With r2SCAN+D3(BJ), we obtain for chalcopyrite CuGaSe2 [I-42d, #122] a unit-cell volume of 343.3 Å³ and a number of formula units Z of 4.